Computed values

compound; symmetry; method; result
Co5Si; Amm2; PBEsol+DMFT; coefficient of the T-linear term in the electronic heat capacity 57.924 mJ/(mol K²)
GaSiS3; P-31m, #162; r²SCAN+rVV10, harmonic, at constant volume; r²SCAN-calculated harmonic lattice heat capacity C_v at 298 K 107.0 J/(mol K)